{"compound": "monoclinic Hf3Se4Te2", "space_group": "C2/m", "method": "HSE06+D3(BJ)", "volume of the conventional unit cell (18 atoms) [Å³]": 458.8, "volume per atom [Å³]": 25.49}
{"compound": "gallium arsenide", "method": "DFT-PBE", "volume of the unit cell (Z = 4) [Å³]": 192.0}
{"compound": "TcIrB4", "space_group": "P21/m", "method": "r2SCAN+rVV10", "unit-cell volume (12 atoms) [Å³]": 109.8, "volume per atom [Å³]": 9.150}
{"compound": "monoclinic Na2ZnGe2S6", "space_group": "Cc", "method": "DFT-HSE06", "volume of the conventional unit cell [Å³]": 1057, "number of formula units Z": 4}
{"compound": "orthorhombic BaZn2SiGe", "space_group": "Imm2", "method": "mBEEF", "volume of the conventional unit cell [Å³]": 213.9, "number of formula units Z": 2, "volume per atom [Å³]": 21.39}
{"compound": "tetragonal LaGdB8C4", "space_group": "I4/mmm", "method": "DFT (LDA)", "volume of the conventional unit cell (Z = 2) [Å³]": 251.2}
{"compound": "orthorhombic ErFeB4", "space_group": "Pbam", "method": "DFT-PBE", "volume of the unit cell (24 atoms) [Å³]": 222.7}
{"compound": "Mg2Zn3CdSe4Te2", "space_group": "Cm", "method": "PET-OMAD-S (machine-learned potential)", "unit cell volume (Z = 2) [Å³]": 636.9}
{"compound": "orthorhombic BaIn2", "space_group": "Imma", "method": "MACE-MPA-0 (machine-learned potential)", "volume of the unit cell [Å³]": 396.5, "number of formula units Z": 4}
{"compound": "orthorhombic NaY2Te3", "space_group": "Immm", "method": "DFT-r2SCAN", "volume of the conventional unit cell (Z = 2) [Å³]": 362.0}
{"compound": "cubic NaLiMn4S8", "space_group": "F-43m", "method": "DFT-PBEsol", "unit cell volume [Å³]": 970.4, "number of formula units Z": 4}
{"compound": "orthorhombic Li2(B2H7)(BH4)", "space_group": "Cmmm", "method": "DFT-r2SCAN", "volume of the conventional unit cell [Å³]": 536.3, "number of atoms in the cell": 64}
{"compound": "trigonal LaScPt2Ge2", "space_group": "P-3m1", "method": "DFT-PBEsol", "unit cell volume (Z = 1) [Å³]": 116.2}
{"compound": "cubic IrAsTe", "space_group": "P213", "method": "DFT-r2SCAN", "unit cell volume [Å³]": 238.8, "number of atoms in the cell": 12}
{"compound": "RbCu2Cl3", "space_group": "Cmcm", "method": "r2SCAN+rVV10", "cell volume V [Å³]": 565.4, "number of formula units Z": 4}
{"compound": "orthorhombic Ba5P4", "space_group": "Cmce", "method": "vdW-DF2", "unit-cell volume [Å³]": 1264, "number of atoms in the cell": 36}
{"compound": "orthorhombic Nb4N3", "space_group": "Cmmm", "method": "DFT-r2SCAN", "unit cell volume (Z = 2) [Å³]": 166.5}
{"compound": "monoclinic Sr8V6O19", "space_group": "C2", "method": "r2SCAN+U", "unit cell volume (66 atoms) [Å³]": 845.5}
{"compound": "monoclinic TlKIn2O2", "space_group": "Cm", "method": "DFT-PBEsol", "unit cell volume (12 atoms) [Å³]": 261.1, "volume per atom [Å³]": 21.76}
{"compound": "orthorhombic Co3B2", "space_group": "Pnnm", "method": "DFT-r2SCAN", "volume of the conventional unit cell (Z = 4) [Å³]": 166.4}
{"compound": "orthorhombic NaSiB6", "space_group": "Cmcm", "method": "r2SCAN+rVV10", "volume of the conventional unit cell [Å³]": 1206, "number of atoms in the cell": 128}
{"compound": "cubic NbPt3", "space_group": "Pm-3m", "method": "DFT-PBEsol", "volume of the unit cell (Z = 1) [Å³]": 61.60}
{"compound": "tetragonal LaAgMg3In2", "space_group": "P-4m2", "method": "r2SCAN+SOC", "conventional cell volume (Z = 1) [Å³]": 175.4}
{"compound": "D03 Mg3La", "method": "vdW-DF-cx", "unit cell volume (16 atoms) [Å³]": 417.0, "volume per atom [Å³]": 26.06}